- Al4PtFe3 (No. 123): PBEsol+DMFT Sommerfeld constant 30.816 mJ/(mol K²)
- AlGaCu (No. 131): r2SCAN meta-GGA hull distance 10 meV/atom, atomisation energy per atom 3.60 eV per atom, DOS at the Fermi level 0.28 per eV per atom, Sommerfeld parameter γ from the bare DOS at EF 1.95 mJ/(mol K²), density ρ 5.66 g/cc